Computed values

Au3Ag3Sn2 [Pmm2, #25] by PET-OMAD-S (machine-learned potential) → volume of the conventional unit cell 150.2 Å³, number of atoms in the cell 8, volume per atom 18.77 Å³
C5H3Cl2N [Fmm2, #42] by HSE06+D3(BJ) → volume of the conventional unit cell 607.7 Å³, number of formula units Z 4
Ta2Pd2GeSi [Pmc21] by PBEsol → volume of the conventional unit cell (12 atoms) 181.4 Å³
HfZrO4 [Pmn21] by MACE-MPA-0 (machine-learned potential) → volume of the conventional unit cell 124.3 Å³, number of atoms in the cell 12